r²SCAN gives orthorhombic HoNiAl2 (Cmcm) a B_0 of 101 GPa.

r²SCAN predicts that CaBiTi(PO4)3 (R3c) has a B_0 of 98 GPa.

r²SCAN gives orthorhombic GaAlO3 (Pna21) a B_0 of 212 GPa.

r²SCAN gives monoclinic Cs3HSe2O8 (C2/c) a B_0 of 21 GPa.

Experiment gives As2Se3 (amorphous) a bulk modulus of 14.37 GPa (298 K, adiabatic). r2SCAN+D4 gives monoclinic arsenic triselenide (C2/m) a B_0 of 20 GPa.

r²SCAN gives Ca2ZrRuO6 (P21/c) a B_0 of 176 GPa.

r2SCAN+rVV10 predicts that rhombohedral Zn3In2Se6 (R3) has a B_0 of 46 GPa.

As measured, KN3 (I4/mcm) has a bulk modulus of 18.6 GPa. r²SCAN gives tetragonal potassium azide a B_0 of 24 GPa.

r2SCAN+rVV10 gives monoclinic Y4SnAsSe2 (P2/m) a B_0 of 74 GPa.

r2SCAN+U predicts that rhombohedral CoZrF6 (R-3) has a B_0 of 11 GPa.

PET-OMAD-S (machine-learned potential) predicts that Mg4Zn4S5Se3 (R3m) has a B_0 of 59 GPa.

r²SCAN predicts that hexagonal Sr3CoN3 (P63/m) has a B_0 of 62 GPa.